rock-salt CaTe; PBEsol; longitudinal speed of sound in a polycrystal 4.088 km/s; transverse speed of sound in a polycrystal 2.386 km/s; elastic Debye temperature 250.2 K